First-principles data

Task: estimate the HSE06 result for trigonal Cd₃HgMn₂Te₆ (P3m1) (remark: not the ground state).
Answer: volume of the conventional unit cell 413.8 Å³, number of formula units Z 1 and volume per atom 34.48 Å³

Q: What does r²SCAN give for cubic PuAl₃?
A: The volume of the conventional unit cell (Z = 1) is 75.82 Å³.

Task: estimate the PET-OMAD-S (machine-learned potential) result for monoclinic CSi₂N₄ (P2₁/m).
Answer: volume of the conventional unit cell 126.1 Å³, number of atoms in the cell 14 and volume per atom 9.010 Å³

Task: estimate the r²SCAN result for PdAu2 (C2/m).
Answer: volume of the conventional unit cell 200.3 Å³, number of formula units Z 4 and volume per atom 16.69 Å³

Task: estimate the r²SCAN result for orthorhombic GaAlNAs (Pmm2).
Answer: volume of the conventional unit cell (4 atoms) 64.16 Å³

Task: estimate the GGA-PBE result for hexagonal In₃La₃TlGa₂ (P6̄).
Answer: volume of the conventional unit cell 246.7 Å³ and number of formula units Z 1

Task: estimate the SevenNet-0 (machine-learned potential) result for cubic Y₄P₃S (Pm3̄m).
Answer: volume of the conventional unit cell (8 atoms) 179.8 Å³

Q: What does SevenNet-l3i5 (machine-learned potential) give for tetragonal Ba₂YNbO₆ (P4/mmm)?
A: The volume of the conventional unit cell is 158.4 Å³, the number of formula units Z is 1 and the volume per atom is 15.84 Å³.

Task: estimate the r²SCAN result for cubic BaIr₂ (P4₃32).
Answer: volume of the conventional unit cell 306.8 Å³, number of formula units Z 4 and volume per atom 25.57 Å³

Task: estimate the vdW-DF-cx result for monoclinic Zr₃CN₂ (C2/m).
Answer: volume of the conventional unit cell 147.2 Å³ and number of formula units Z 2

Task: estimate the HSE06 result for hexagonal BaAu₂ (P6/mmm).
Answer: volume of the conventional unit cell 86.40 Å³ and number of formula units Z 1

Q: What does r²SCAN give for orthorhombic SrPdFeAl₅ (Imm2)?
A: The volume of the conventional unit cell is 297.9 Å³, the number of formula units Z is 2 and the volume per atom is 18.62 Å³.

Q: What does PET-MAD-S 1.6 (machine-learned potential) give for tetragonal Sc₂CN (P4/mmm)?
A: The volume of the conventional unit cell (4 atoms) is 47.92 Å³.

Q: What does r²SCAN give for CuV6O15 (P1)?
A: The volume of the conventional unit cell is 524.5 Å³ and the number of formula units Z is 2.

Q: What does PET-OMAD-S (machine-learned potential) give for trigonal Hg₂ZnSb₂ (P3m1)?
A: The volume of the conventional unit cell is 125.0 Å³ and the number of formula units Z is 1.

Task: estimate the r²SCAN result for orthorhombic AlGeNO₂ (Imma).
Answer: volume of the conventional unit cell 185.9 Å³ and number of atoms in the cell 20

Q: What does r²SCAN give for monoclinic Ba₂Mg₆Si₃ (C2/m)?
A: The volume of the conventional unit cell is 619.5 Å³, the number of atoms in the cell is 22 and the volume per atom is 28.16 Å³.

Task: estimate the PET-OMAD-S (machine-learned potential) result for orthorhombic AgCuS (Pnma).
Answer: volume of the conventional unit cell 201.7 Å³ and number of formula units Z 4

Q: What does HSE06 give for rhombohedral BaCaCuGa (R3m)?
A: The volume of the conventional unit cell (hexagonal axes, Z = 3) is 402.8 Å³.

Task: estimate the r²SCAN result for hexagonal V₄AuAlC₂ (P6̄m2).
Answer: volume of the conventional unit cell 96.88 Å³ and number of atoms in the cell 8

Q: What does CHGNet 0.3.0 (machine-learned potential) give for bcc Co?
A: The volume of the conventional unit cell is 22.03 Å³ and the number of atoms in the cell is 2.

Task: estimate the r²SCAN result for hexagonal Sc₄SnC₂Se (P6̄m2).
Answer: volume of the conventional unit cell 139.1 Å³ and number of atoms in the cell 8

Task: estimate the GFN1-xTB (tight binding) result for SiGe3 (P3m1).
Answer: volume of the conventional unit cell (12 atoms) 284.7 Å³ and volume per atom 23.73 Å³

Q: What does GGA-PBEsol give for hexagonal LuMnO₃ (P6₃cm)?
A: The volume of the conventional unit cell (30 atoms) is 348.6 Å³ and the volume per atom is 11.62 Å³.

Q: What does rev-vdW-DF2 give for orthorhombic Ge₄S₃Se (Pmm2)?
A: The volume of the conventional unit cell is 167.4 Å³, the number of formula units Z is 1 and the volume per atom is 20.92 Å³.

Task: estimate the r²SCAN result for tetragonal KNb₄O₅F (P4/mmm).
Answer: volume of the conventional unit cell (Z = 1) 145.0 Å³ and volume per atom 13.18 Å³

Task: estimate the GGA-PBEsol result for trigonal Cd₂Mn₂SeTe₃ (P3m1).
Answer: volume of the conventional unit cell 243.4 Å³ and number of formula units Z 1

Task: estimate the r2SCAN+U+rVV10 result for Cs2PbCrBr6 (I4/mmm).
Answer: volume of the conventional unit cell 698.8 Å³, number of atoms in the cell 20 and volume per atom 34.94 Å³

Task: estimate the GGA-PBEsol result for tetragonal BaMn₂As₂ (I4/mmm).
Answer: volume of the conventional unit cell 208.8 Å³ and number of atoms in the cell 10

Q: What does rev-vdW-DF2 give for hexagonal TaWSe₄ (P6̄m2)?
A: The volume of the conventional unit cell (Z = 1) is 127.6 Å³ and the volume per atom is 21.26 Å³.

Task: estimate the r²SCAN result for A15 Mo₃Ge.
Answer: volume of the conventional unit cell (Z = 2) 120.2 Å³ and volume per atom 15.02 Å³

Q: What does r²SCAN give for Ca2GdRuO6 (P21/c)?
A: The volume of the conventional unit cell (Z = 2) is 258.6 Å³.